First-principles data

Calculations on Cd2TeSe (P-4m2) with r²SCAN+rVV10 yield a rms displacement along one axis at 0 K (Cd) of 0.049 Å, a rms displacement along one axis at 0 K (Te) of 0.043 Å and a rms displacement along one axis at 0 K (Se) of 0.047 Å. With HSE06, we obtain for MgHfO3 (I4/mcm) a theoretical band gap of 3.55 eV.